Computed values

r²SCAN+U gives monoclinic CoO₂ [C2/m] a net moment of 0.00 μB per formula unit.

r²SCAN+U gives triclinic FeAsO₄ [P-1] a net moment of 0.00 μB per formula unit.

r²SCAN+rVV10 predicts that orthorhombic Co₅V₄MgLi₃Ge₅ [Imm2] has a net moment of 0.00 μB per formula unit.

DFT-r2SCAN gives DyAu2In [Fm-3m] (remark: other calculations of this phase find no net moment) a net moment of 4.86 μB per formula unit.

WC gives MnSn2 [I4/mmm] (remark: not the ground state) a net moment of 3.32 μB per formula unit.

DFT-r2SCAN predicts that Cu3As [P63/mmc] has a net moment of 0.00 μB per formula unit.

DFT-r2SCAN gives hexagonal Sm₂Pr₃Ge₃ [P6₃/mcm] (remark: 4f moments left out; the magnetic order is undecided) a net moment of 0.78 μB per formula unit.

DFT-r2SCAN predicts that tetragonal Ba₂TlTeO₆ [I4/m] has a net moment of 0.00 μB per formula unit.

r²SCAN+rVV10 predicts that rhombohedral Zn₂YNaSe₄ [R-3m] has a net moment of 0.00 μB per formula unit.

DFT-PBE predicts that trigonal Al₃YSi [P3m1] has a net moment of 0.00 μB per formula unit.

DFT-PBE predicts that tetragonal Au₂SrGe₂ [I4/mmm] has a net moment of 0.00 μB per formula unit.

DFT-r2SCAN predicts that black dioptase (CuSiO3) [R-3] has a net moment of 0.00 μB per formula unit.

DFT-r2SCAN gives rhombohedral Th₃Sc₂N₆ [R-3c] a net moment of 0.00 μB per formula unit.

optB88-vdW gives half-Heusler SnPtMn [F-43m] a net moment of 3.6 μB per formula unit.

DFT-PBE gives tetragonal PdPtFeMn [P4mm] (remark: not the ground state) a net moment of 7.82 μB per formula unit.

DFT-r2SCAN predicts that cubic Pd₄Hf₃Ge [Im-3m] has a net moment of 0.00 μB per formula unit.